DFT results

r2SCAN+U+rVV10 gives Tutton salt Tl2Mn(SO4)2·6H2O a square root of the a-axis mean-square displacement of O at 298 K of 0.181 Å, a √⟨u_b²⟩ of O at 298 K of 0.173 Å and an rms thermal displacement of O atoms parallel to c at 298 K of 0.176 Å.

r²SCAN gives Zn2PtO4 [Imma, No. 74] a square root of the a-axis mean-square displacement of Zn at 298 K of 0.084 Å, a √⟨u_b²⟩ of Zn at 298 K of 0.073 Å, an rms thermal displacement of Zn atoms parallel to c at 298 K of 0.080 Å, a square root of the a-axis mean-square displacement of Pt at 298 K of 0.059 Å, a √⟨u_b²⟩ of Pt at 298 K of 0.048 Å and an rms thermal displacement of Pt atoms parallel to c at 298 K of 0.055 Å.

r2SCAN+rVV10 gives ordered In0.5Ga0.5As [I-42d, No. 122] an rms thermal displacement of In atoms parallel to c at 298 K of 0.107 Å, an In RMS displacement ⊥ c at 298 K of 0.104 Å, an rms thermal displacement of Ga atoms parallel to c at 298 K of 0.097 Å, a Ga RMS displacement ⊥ c at 298 K of 0.099 Å, an rms thermal displacement of As atoms parallel to c at 298 K of 0.093 Å and an As RMS displacement ⊥ c at 298 K of 0.094 Å.

r²SCAN predicts that ScGa7N8 [Cm] has a square root of the a-axis mean-square displacement of Sc at 298 K of 0.067 Å, a √⟨u_b²⟩ of Sc at 298 K of 0.062 Å, an rms thermal displacement of Sc atoms parallel to c at 298 K of 0.064 Å, a square root of the a-axis mean-square displacement of Ga at 298 K of 0.061 Å, a √⟨u_b²⟩ of Ga at 298 K of 0.060 Å and an rms thermal displacement of Ga atoms parallel to c at 298 K of 0.060 Å.